At the DFT (r2SCAN) level, Ba2Pd4AuSn3 [P-4m2] shows a plasma frequency of 4.23 eV, a rms Fermi velocity of 5.60 ×10⁵ m/s, a resistivity times mean free path of 16.1 ×10⁻¹⁶ Ω m², a lowest plasma frequency of 2.71 eV, a highest plasma frequency of 4.82 eV and a resistivity times mean free path along best axis of 12.5 ×10⁻¹⁶ Ω m². At the DFT (r2SCAN) level, Rh₂Ir₃S₈ [C2/m] shows a unscreened plasma energy of free electrons of 1.61 eV, a least unscreened plasma energy over polarisations of 1.20 eV, a lowest plasmon of 22.77 eV, a sunlight absorbed by an opaque piece of 56 %, a daylight through a 10 nm film of 32 % and a width of hyperbolic range of 0.00 eV. According to PET-MAD-S 1.6 (machine-learned potential), SrW2O6 [C2/m] has a bulk modulus of 112 GPa. According to DFT (r2SCAN), Sr₂Pd₄CuSn₃ [P4̄m2] has a mean Bader basin volume (Sr) of 19.3 Å³, a mean Bader basin volume (Pd) of 23.8 Å³, a mean Bader basin volume (Cu) of 17.1 Å³ and a mean Bader basin volume (Sn) of 23.7 Å³.